SrMg5N2Sb2 in No. 139 by DFT (LDA) (remark: doubtful: the cell and its end members may not have kept one structure) => energy of mixing ΔE_mix (reference states: Sr3NSb and Mg3NSb, both in space group Pm-3m) 57.18 meV/atom